Simulation summary

According to r2SCAN, tetragonal InLaO in P4/nmm has a density of 6.02 g/cm³, an energy above competing phases of 74 meV/atom, a cohesive energy of 5.29 eV/atom and a states at Fermi level of 0.47 per eV per atom.
At the r2SCAN level, Ti4Mn3Fe3Ni2 in P-6m2 shows a density of 6.50 g/cm³, an energy above competing phases of 48 meV/atom, a cohesive energy of 4.51 eV/atom and a states at Fermi level of 0.62 per eV per atom.
According to r2SCAN, RuPtRhAl3 in Amm2 has a density of 9.416 g/cm³, a mean distance to the nearest neighbour of 2.513 Å, a lattice constant a of 4.123 Å, a lattice constant b of 4.151 Å, a lattice constant c of 9.893 Å and a mean distance from the Rh site to its 12 nearest neighbours of 2.713 Å.
At the PBEsol level, cubic As6Ru7Th4 in Im-3m shows a density of 11.55 g/cm³, an energy above competing phases of -37 meV/atom and a states at Fermi level of 0.36 per eV per atom.
According to r²SCAN+rVV10, a-HfLaOxNy (Hf:La = 60:40, O:N = 87:13) (remark: a learned potential made the glass) has a density of 8.178 g/cm³, a Young's modulus of 116.617 GPa, a mean coordination of the cations of 6.400, a mean bond length of 2.278 Å and a formation energy of -3.470 eV/atom.
At the r2SCAN level, orthorhombic HfRh in Cmcm shows a density of 13.32 g/cm³, an energy above competing phases of 46 meV/atom, a cohesive energy of 6.80 eV/atom and a states at Fermi level of 0.53 per eV per atom.
According to r2SCAN, trigonal BaCa2P2 in P-3m1 has a density of 3.00 g/cm³, an energy above competing phases of -39 meV/atom and a cohesive energy of 3.95 eV/atom.
At the r2SCAN level, ScAl2N3 in Pmn21 shows a density of 3.61 g/cm³, an energy above competing phases of 56 meV/atom and a cohesive energy of 6.02 eV/atom.
According to r²SCAN+rVV10, rhombohedral SbTeU2 in R-3m has a density of 9.82 g/cm³, an energy above competing phases of 5 meV/atom, a cohesive energy of 5.12 eV/atom and a states at Fermi level of 0.73 per eV per atom.
At the r2SCAN level, tetragonal InPd6Ta in P4/mmm shows a density of 12.46 g/cm³, a mean distance to the nearest neighbour of 2.753 Å, a lattice constant a of 3.960 Å, a lattice constant c of 7.940 Å and a mean distance from the Ta site to its 12 nearest neighbours of 2.758 Å.
At the r²SCAN+rVV10 level, trigonal Ge2MnSeTe2 in P3m1 (remark: not the ground state) shows a density of 6.029 g/cm³, a mean distance to the nearest neighbour of 2.793 Å, a lattice constant a of 4.097 Å, a lattice constant c of 10.12 Å and a mean distance from the Mn site to its 3 nearest neighbours of 2.646 Å.
At the r2SCAN level, rhombohedral AlCo4Fe3 in R-3m shows a density of 7.81 g/cm³, an energy above competing phases of -5 meV/atom, a cohesive energy of 4.87 eV/atom and a states at Fermi level of 0.15 per eV per atom.